Computed values

hexagonal Mg₂CuZn₃ in #194
functional: r2SCAN meta-GGA
energy above the convex hull: 13 meV atom⁻¹
crystal binding energy relative to isolated atoms: 2.14 eV per atom
Fermi-level density of states: 0.28 per eV per atom
band value of the electronic specific heat coefficient: 3.90 mJ/(mol K²)
density ρ: 5.54 g/cm³